Q: What does r2SCAN+rVV10 give for the (110) face of chalcopyrite AgAlTe2 (top layer Te, then AgAl)?
A: The isotropic surface stress f (tensile positive) is 0.7 N/m.